First-principles data

C2/m CuAl(001) on R-3m Bi2Te3(0001) by r2SCAN+rVV10 -> shortest distance across the interface 2.51 Å
Pm-3m MgPd(110) on Fm-3m PbSe(110) by r2SCAN+rVV10 -> shortest distance across the interface 2.62 Å
face-centered cubic Au(111)/polar orthorhombic ZrO2(210) interface by r2SCAN+rVV10 -> shortest distance across the interface 2.23 Å, interface dipole barrier 0.59 eV
P63/mmc Ru(10-10) on P63/mmc BN(0001) by r2SCAN+rVV10 -> shortest distance across the interface 2.35 Å, interface dipole barrier 1.47 eV
R-3m PdCoO2(01-12) on P-31m BaSb2O6(11-20) by r2SCAN+rVV10 -> shortest distance across the interface 1.84 Å, interface dipole barrier -0.41 eV
P-6m2 MoP(0001) on Cmc21 Ag2GeS3(010) by r2SCAN+rVV10 -> shortest distance across the interface 2.40 Å, interface dipole barrier -1.06 eV
tetragonal Pb2ZrTiO6(100) [perovskite (110)]/stannite-type Ag2ZnSnS4(001) interface by r2SCAN+rVV10 -> shortest distance across the interface 2.23 Å
B2 TmTl(100)/orthorhombic SiS2(010) interface by r2SCAN+rVV10 -> shortest distance across the interface 2.59 Å, interface dipole barrier -1.19 eV
P63/mmc Pt2B(0001) on R-3m MgCN2(11-20) by r2SCAN+rVV10 -> shortest distance across the interface 2.19 Å, interface dipole barrier 1.67 eV
tetragonal HfSiS(001)/chalcopyrite-type ZnSnSb2(110) interface by r2SCAN+rVV10 -> shortest distance across the interface 2.73 Å, interface dipole barrier 0.177 eV
Fm-3m Ca(110) on Pnma LaCrO3(100) by r2SCAN+rVV10 -> shortest distance across the interface 2.29 Å, interface dipole barrier -0.15 eV
hexagonal Tm(10-11)/anti-K2NiF4-type Ca4Bi2O(001) interface by r2SCAN+rVV10 -> shortest distance across the interface 3.39 Å, interface dipole barrier 0.78 eV